Formula  Space group  System  Method  Remark  Result
α-PbO  P4/nmm  at 600 K  r2SCAN+rVV10  -  median free path ℓ of the phonons that carry heat 9.5 nm; median heat-carrier speed 1.9 km s⁻¹; median relaxation time of heat-carrying phonons 6.0 ps
rutile GeO2  P42/mnm, #136  complex of nitrogen replacing oxygen and fluorine replacing oxygen  r2SCAN  F_O–N_O(+4) may not be converged  (4+/1+) charge transition level above the VBM -0.91 eV